Computed values

| Compound | Space group | Functional | Result |
|---|---|---|---|
| TaV₃Mo₄ | Pmmm, No. 47 | LDA | unit cell volume 114.8 Å³; number of formula units Z 1 |
| TiS₂ | P3̄m1, No. 164 | PBE+D3(BJ) | unit cell volume 53.79 Å³; number of atoms in the cell 3 |
| RhO(OH) | R3m | r2SCAN+rVV10 | unit cell volume (hexagonal axes, Z = 3) 110.0 Å³ |
| Rb2CdPb | Cmcm | SevenNet-l3i5 (machine-learned potential) | unit cell volume 710.8 Å³; number of atoms in the cell 16; volume per atom 44.43 Å³ |
| Li₃Y₇Ge₂S₈ | R3m, No. 160 | r2SCAN | unit cell volume (hexagonal axes, Z = 3) 1370 Å³; volume per atom 22.83 Å³ |
| Ti₂RuO₅ | C2/c, No. 15 | r2SCAN+U | unit cell volume 340.2 Å³; number of formula units Z 4; volume per atom 10.63 Å³ |
| V₄Pd₅Pt₃ | C2, No. 5 | PBEsol | unit cell volume (24 atoms) 336.3 Å³ |
| Sn₃S₄TeSe | P3m1, No. 156 | PBE+D3(BJ) | unit cell volume 217.9 Å³; number of formula units Z 1 |
| SnS₂O₆ | Pa3̄, No. 205 | PBEsol | unit cell volume 511.2 Å³; number of atoms in the cell 36 |
| Hg₂ZnTe₃ | Imm2, No. 44 | Stillinger-Weber (force field) | unit cell volume (Z = 2) 381.8 Å³; volume per atom 31.81 Å³ |
| SrCaAu₂P₂ | Imm2, No. 44 | PBEsol | unit cell volume 513.4 Å³; number of formula units Z 4 |
| Mg₂Cd₂TeS₃ | Pmn2₁, No. 31 | r2SCAN+rVV10 | unit cell volume 415.5 Å³; number of atoms in the cell 16 |
| TiGe | P2₁3, No. 198 | MACE-MPA-0 (machine-learned potential) | unit cell volume (8 atoms) 128.1 Å³; volume per atom 16.02 Å³ |
| InAgZn | P6̄m2, No. 187 | vdW-DF3-opt2 | unit cell volume 58.55 Å³; number of formula units Z 1; volume per atom 19.52 Å³ |
| tetradymite-type Sb₂SeTe₂ | - | rVV10 | unit cell volume (hexagonal axes, 15 atoms) 482.0 Å³; volume per atom 32.13 Å³ |
| HfPtS4 | P2/m | PBE+D3(BJ) | unit cell volume (6 atoms) 118.9 Å³; volume per atom 19.81 Å³ |
| ReAlGe | I4mm, No. 107 | r2SCAN | unit cell volume (6 atoms) 85.32 Å³ |
| rutile (TiO₂) | - | MACE-MPA-0 (machine-learned potential) | unit cell volume 64.08 Å³; number of atoms in the cell 6 |
| Tb5Pd2In4 | Pbam | r2SCAN | unit cell volume (Z = 2) 536.4 Å³ |
| Cd₃S₂Br₂ | R3̄m, No. 166 | HSE06+D3 | unit cell volume (hexagonal axes) 480.5 Å³; number of atoms in the cell 21 |
| KBaSb | P6₃/mmc, No. 194 | HSE06 | unit cell volume 234.4 Å³; number of formula units Z 2 |
| BiP₂O₆ | Cmcm, No. 63 | r2SCAN | unit cell volume 524.2 Å³; number of atoms in the cell 36 |
| MgNi₃Si₂ | P6₃/mmc, No. 194 | r2SCAN | unit cell volume (Z = 2) 147.0 Å³ |
| Cu3Si | Pmmn | r2SCAN | unit cell volume (Z = 2) 93.12 Å³; volume per atom 11.64 Å³ |